We ran r2SCAN on Au4 Zr3 (space group I4/mmm) and found that its DOS at E_F with SOC is 0.42 per eV per atom. We ran r2SCAN on Ge1 Mg1 Sr1 (space group Pnma) and found that its ratio of bulk to shear moduli (K/G) is 1.26, its longitudinal speed of sound is 4.76 km s⁻¹, its sound velocity v_T (shear mode) is 2.96 km s⁻¹, its mean acoustic wave velocity is 3.26 km s⁻¹, its Debye temperature (Θ_D) is 329 K and its lower limit of lattice thermal conductivity is 0.68 W m⁻¹ K⁻¹. When Hf6CuAuAl4 (space group I4/mmm) is calculated with LDA, the density of electronic states g(E) within roughly 0.4 eV on either side of the Fermi level is 0.714 states/eV per atom. When Cr1 Pa1 S4 (space group C2/c) is calculated with r2SCAN shifted to the HSE06 gap, the n_c(589 nm) is 2.88, the index of refraction for 589 nm light polarized perpendicular to the bc-plane is 3.28 and the RI at 589 nm (along b) is 3.29.